Simulation summary

Hf4ZrTiN4 (Pm) by GGA-PBE => cell volume (10 atoms) 135.8 Å³
Y3In3Al2N8 (Cm) by r²SCAN => cell volume 400.8 Å³, number of atoms in the cell 32, volume per atom 12.52 Å³
Sc4ZrCd5 (P4/mmm) by TM (remark: doubtful: the cell isn't fully relaxed) => cell volume 213.7 Å³, number of formula units Z 1, volume per atom 21.37 Å³
Be2Sn2P3Sb (C2) by PET-MAD-S 1.6 (machine-learned potential) => cell volume 346.9 Å³, number of formula units Z 2
BeB3O5F (P21) by r²SCAN => cell volume (20 atoms) 159.2 Å³, volume per atom 7.960 Å³
Ti2IrPtNi2Ga2 (P-4m2) by HSE06 => cell volume 109.6 Å³, number of atoms in the cell 8
CsBiF4 (R-3m) by GGA-PBEsol => cell volume (hexagonal axes, 18 atoms) 352.0 Å³
AgGeP2 (I-42d) by MACE-MPA-0 (machine-learned potential) => cell volume 343.1 Å³, number of formula units Z 4
InGaSeTe (P-6m2) by PBE+D3 => cell volume (8 atoms) 246.4 Å³
NaSbTe2 (C2/c) by HSE06 => cell volume (16 atoms) 532.5 Å³, volume per atom 33.28 Å³
ordered MgS0.8Se0.2 (I4/mmm) by r2SCAN+rVV10 => cell volume (20 atoms) 360.9 Å³
ZrAlN2 (P-3m1) by PET-OMat-S (machine-learned potential) => cell volume 42.69 Å³, number of atoms in the cell 4